Calculated properties

| Compound | Symmetry | Theory | Remark | Net moment [μB/formula unit] |
|---|---|---|---|---|
| Lu3Ni2 intermetallic | C2/m | DFT (r2SCAN) | - | 0.26 |
| Ni6ZnGa intermetallic | P4/mmm | DFT (r2SCAN) | - | 2.4 |
| Fe3InSn2 | P6/mmm | mTASK | - | 0.00 |
| B19 TiAu | - | SCAN+rVV10 | other calculations of this phase find no net moment | 1.07 |
| cobalt iridium oxide Co2IrO6 | P42/mnm | r²SCAN+U | - | 0.00 |
| MnFe2Al2O7 | Cc | DFT (r2SCAN) | - | 0.00 |
| C8H13CuN5O7 | P-1 | r²SCAN+rVV10 | - | 1.00 |
| tantalum selenide TaSe2 | R-3m | r²SCAN+rVV10 | - | 0.00 |